Calculated properties

We ran SCAN on an Al_i center in alpha-silicon nitride (P31c, No. 159) and found that its binding energy for single-Al insertion is -6.01 eV, its insertion voltage V_ins (one Al atom added) is -2.00 V, its ΔV on adding one Al atom is 7.7 Å3 and its change in total magnetic moment of the cell on adding one Al atom is 1 Bohr magnetons.